rhombohedral NPt2V (R3m) by r²SCAN => cell volume (hexagonal axes, Z = 3) 154.1 Å³
rhombohedral Au2ScSn (R-3m) by GGA-PBEsol => cell volume (hexagonal axes) 229.9 Å³, number of atoms in the cell 12
Th2Zn17-type Fe17Y2 by r²SCAN => unit cell volume (hexagonal axes) 783.8 Å³, number of atoms in the cell 57
TaPd (P4/nmm) by r²SCAN => cell volume (Z = 2) 65.57 Å³
cubic iron (Fe) (Fm-3m) by r²SCAN (remark: doubtful) => unit cell volume 39.74 Å³, number of atoms in the cell 4
Ti4VFe5 (P4/mmm) by r²SCAN => cell volume V (Z = 1) 133.2 Å³
Ar (Pm-3n) by SevenNet-l3i5+D3(BJ) (machine-learned potential) => conventional cell volume (8 atoms) 288.3 Å³
hexagonal C2SnV4Zn (P-6m2) by r²SCAN => conventional cell volume (Z = 1) 100.9 Å³